Calculated properties

orthorhombic MnO4RbSr (#19)
functional: r²SCAN+U
E_hull: 0.0 meV per atom
density: 4.41 g/cm^3

triclinic magnesium pyrovanadate (Mg2V2O7) (#2)
functional: DFT-r2SCAN
E_hull: 9 meV per atom
cohesive energy: 5.74 eV/atom
density: 3.28 g/cm^3
observed: density = 3.26 g/cm³ (triclinic, calculated from X-ray cell)